With DFT (PBEsol), we obtain for SrCa2NP in P4/mmm, No. 123 a cell volume V (Z = 1) of 109.6 Å³ and a volume per atom of 21.91 Å³. Calculations on Hf5Te4 in I4/m, No. 87 with DFT (PBE) yield a cell volume V (18 atoms) of 437.5 Å³. Calculations on BeCu2ZrS4 in Ama2, No. 40 with HSE06 hybrid DFT yield a cell volume V of 571.3 Å³, a number of formula units Z of 4 and a volume per atom of 17.85 Å³. Calculations on Zr3Mo2VN6 in P3m1, No. 156 with SevenNet-l3i5 (machine-learned potential) yield a cell volume V of 134.3 Å³ and a number of formula units Z of 1. With AM05, we obtain for CaIn2GeCl6 in R3 a cell volume V (hexagonal axes, Z = 3) of 879.9 Å³ and a volume per atom of 29.33 Å³. Calculations on Mn6Co5Ni in Immm, No. 71 with DFT (PBEsol) yield a cell volume V (Z = 2) of 269.8 Å³ and a volume per atom of 11.24 Å³. With DFT (PBE), we obtain for Pd3Bi2Se2 in C2/m a cell volume V of 635.2 Å³ and a number of atoms in the cell of 28. Calculations on In2AsSb in P-4m2 with DFT-LDA yield a cell volume V of 95.40 Å³, a number of formula units Z of 1 and a volume per atom of 23.85 Å³. With HSE06 hybrid DFT, we obtain for MoTi in Pm-3m, No. 221 a cell volume V of 31.02 Å³ and a number of atoms in the cell of 2. Calculations on LaPtAs in I4_1md, No. 109 with PET-OMat-S (machine-learned potential) yield a cell volume V (12 atoms) of 275.9 Å³. With MACE-MPA-0 (machine-learned potential), we obtain for PdFe2CoNi8 in P4/mmm, No. 123 a cell volume V of 138.3 Å³ and a number of formula units Z of 1. With BLYP, we obtain for kesterite CZGeSe a cell volume V (16 atoms) of 386.4 Å³ and a volume per atom of 24.15 Å³.